Calculated properties

La-In-Sn compound LaInSn6 in #123 | r²SCAN | ρλ along the worst axis: 19.3 ×10⁻¹⁶ Ω m²
Ba-Ag-Al compound Ba3Ag9Al2 in #71 | r²SCAN | ρλ along the worst axis: 33.3 ×10⁻¹⁶ Ω m²
HfTaAl6 in P4/mmm | r²SCAN | ρλ along the worst axis: 37.2 ×10⁻¹⁶ Ω m²
Sc-Ni-Rh compound Sc4NiRh2 in #166 | r²SCAN | ρλ along the worst axis: 14.6 ×10⁻¹⁶ Ω m²